Simulation summary

TaOSe in Cmmm was studied in DFT (LDA), where its volume of the conventional unit cell equals 191.0 Å³ and its number of formula units Z equals 4.

Within PET-OMAD-S (machine-learned potential), D022 vanadium trialuminide is found to have a unit cell volume of 115.1 Å³ and a number of formula units Z of 2.

Within r²SCAN+rVV10, (COS)(PF5)7 in P3m1 is found to have a unit cell volume of 603.9 Å³ and a number of formula units Z of 1.

Within SevenNet-l3i5+D3(BJ) (machine-learned potential), ZrS2 (zirconium disulphide) in R-3m is found to have a unit cell volume (hexagonal axes) of 201.5 Å³, a number of atoms in the cell of 9 and a volume per atom of 22.39 Å³.

Within r²SCAN+rVV10, Rb2PbIBr6 in P-1 is found to have a unit cell volume of 360.6 Å³ and a number of atoms in the cell of 10.

Within DFT (PBEsol), Rb2CaZn2S4 in C2/m is found to have a volume of the unit cell (Z = 2) of 436.5 Å³.

NbMoS3Se in P3m1 was studied in r²SCAN+D3(BJ), where its unit-cell volume equals 115.8 Å³ and its number of atoms in the cell equals 6.

K2S3O10 in C2 was studied in DFT (PBE), where its unit cell volume equals 535.8 Å³, its number of atoms in the cell equals 30 and its volume per atom equals 17.86 Å³.

Within SevenNet-0 (machine-learned potential), La2Pt2Hg in Immm (remark: doubtful: it relaxed to a cell whose proportions differ from the given one's by over 8%) is found to have a unit cell volume (10 atoms) of 247.2 Å³ and a volume per atom of 24.72 Å³.

TaAlRu3 in Cmcm was studied in r²SCAN+SOC, where its unit cell volume (Z = 4) equals 288.7 Å³ and its volume per atom equals 14.43 Å³.

Within DFT (PBEsol), FeCo3Ag in Cmcm is found to have a volume of the unit cell of 237.0 Å³, a number of formula units Z of 4 and a volume per atom of 11.85 Å³.

Within PET-OMAD-S (machine-learned potential), CdZnTe2 in R3m is found to have a unit-cell volume (hexagonal axes) of 372.9 Å³ and a number of formula units Z of 3.

Within MACE-MPA-0 (machine-learned potential), CuMoO4 (cupric molybdate) in C2/c is found to have a conventional cell volume (Z = 4) of 302.0 Å³.

chalcopyrite zinc silicon diarsenide was studied in DFT (PBEsol), where its conventional cell volume (16 atoms) equals 341.7 Å³.

GeO2 (germanium(IV) oxide) in C2/c was studied in rigid-ion Morse (force field), where its unit cell volume (48 atoms) equals 681.7 Å³ and its volume per atom equals 14.20 Å³.

Sn5SSe4 in I4/mmm was studied in DFT (PBEsol), where its volume of the conventional unit cell equals 514.8 Å³ and its number of atoms in the cell equals 20.

cubic dititanium carbide was studied in DFT (PBE), where its volume of the conventional unit cell equals 644.2 Å³ and its number of formula units Z equals 16.

Within DFT (r2SCAN), Cs3Na2TaO5 in C2/c is found to have a cell volume (44 atoms) of 877.4 Å³.

KRbBr2F2 in I4mm was studied in SevenNet-0 (machine-learned potential), where its cell volume V (12 atoms) equals 326.4 Å³.

Within DFT (r2SCAN), PtCuAl4 in P4/mmm is found to have a cell volume V of 100.9 Å³ and a number of atoms in the cell of 6.

CdSnAt4 in P2_1/m was studied in DFT (LDA), where its cell volume V (Z = 2) equals 466.8 Å³.

Within DFT (r2SCAN), BaCu2O4 in I4_1/a is found to have a unit cell volume (Z = 4) of 371.8 Å³.

GeSiO4 in P321 was studied in DFT (r2SCAN), where its unit-cell volume equals 200.5 Å³ and its number of formula units Z equals 2.

CsLi2SeCl in I4mm was studied in PET-OMAD-S (machine-learned potential), where its conventional cell volume equals 248.7 Å³ and its number of atoms in the cell equals 10.

Ag2ScAlS2Te2 in C2 was studied in PET-MAD-S 1.6 (machine-learned potential), where its unit-cell volume equals 433.6 Å³, its number of formula units Z equals 2 and its volume per atom equals 27.10 Å³.

KScSeS in C2/m was studied in DFT (r2SCAN), where its volume of the unit cell (Z = 4) equals 392.8 Å³.

Within r²SCAN+rVV10, PbSi4C3Ge2 in R3m is found to have a unit-cell volume (hexagonal axes, 30 atoms) of 454.2 Å³.

Within DFT (r2SCAN), Ga3AsP2 in Imm2 is found to have a cell volume of 252.5 Å³, a number of formula units Z of 2 and a volume per atom of 21.04 Å³.

BaIn6Si2 in P4/mmm was studied in HSE03+SOC, where its cell volume V equals 235.8 Å³, its number of atoms in the cell equals 9 and its volume per atom equals 26.20 Å³.

Within DFT (PBEsol), AuIn2Sn2 in I4mm is found to have a unit-cell volume of 238.7 Å³ and a number of formula units Z of 2.

Within hybrid DFT (HSE06), NbMoW in Imma is found to have a cell volume of 205.0 Å³ and a number of formula units Z of 4.

Within PET-OMat-S (machine-learned potential), ScBi2FeO6 in R3 is found to have a unit-cell volume (hexagonal axes, Z = 3) of 403.9 Å³.